Computed values

alpha-quartz silicon(IV) oxide (space group P3₂21, #154), defect pair of C replacing O and P replacing Si (C_{O}–P_{Si})
functional: r2SCAN
transition level above valence band (+1/0): 2.37 eV